Task: estimate the hybrid DFT (HSE06) result for cubic HfVF₆ (space group Fm3̄m).
Answer: sizes of the largest moments within atomic spheres (V) 2.29 μB

Task: estimate the DFT (r2SCAN) result for Mg6Ga5Ge (space group Cmmm).
Answer: interband ε2 (0.5 eV) 65, interband ε2 (0.75 eV) 24, interband ε2 (1 eV) 50, interband ε2 (1.25 eV) 20, interband ε2 (1.5 eV) 10 and interband ε2 (2 eV) 8.6

Q: What does DFT (PBEsol) give for orthorhombic CZGSe (space group Fmm2)?
A: The reflectance at 589 nm is 27.71 %, the refractive index at 589 nm is 3.062, the extinction coefficient at 589 nm is 0.666, the refractive index at 193 nm is 2.041 and the extinction coefficient at 193 nm is 2.186.

Task: estimate the DFT (r2SCAN) result for triclinic RbCuNb₃Cl₉ (space group P1̄).
Answer: quadrupole coupling size (Cu) 12.4 MHz and highest NQR line (Cu) 6.84 MHz

Task: estimate the r²SCAN+U+rVV10 result for orthorhombic Fe₂Cr₃O₁₂ (space group Pbcn).
Answer: volume 14 Å³/atom

Task: estimate the r²SCAN+U result for triclinic Sr₃LaMn₂W₂O₁₂ (space group P1).
Answer: mean electron mass 3.20 m_e

Q: What does hybrid DFT (HSE06) give for cubic Au₂Sn (space group Fm3̄m)?
A: The volume is 22 Å³/atom.

Q: What does DFT (r2SCAN) give for orthorhombic Zr₂Ga₃ (space group Fdd2)?
A: The resistivity rise at 300 K is 0.36 % per K, the resistivity at 77 K is 6.1 μΩ cm, the resistivity of 8nm wire along best of three axes at 300 K is 41 μΩ cm, the current weighted mean free path at 300 K is 5.5 nm, the Drude lifetime at 300 K is 11 fs and the electronic thermal conductivity by Wiedemann Franz at 300 K is 18 W/(m K).

Task: estimate the r²SCAN+rVV10 result for amorphous Si₀.₅₆Ge₀.₂₄Al₀.₂Ox (remark: a learned potential made the glass).
Answer: harmonic heat capacity (500 K) 0.848 J/(g K) and harmonic heat capacity (600 K) 0.898 J/(g K)

Task: estimate the DFT (r2SCAN) result for Na2MgCl4 (space group Pbam).
Answer: shear modulus 15 GPa and Young's modulus 38 GPa

Task: estimate the PBE0 result for the germanium–germanium complex (GeY–GeY) in cubic yttria.
Answer: metastable transition level above valence band (-2/-3) 5.61 eV

Task: estimate the r²SCAN+rVV10 result for monoclinic ordered ZrSe₁.₅S₁.₅ (space group Pm) (300 K).
Answer: frequency below which heat is carried in 100 nm grains (50%) 67 cm-1 and frequency below which heat is carried in 100 nm grains (90%) 149 cm-1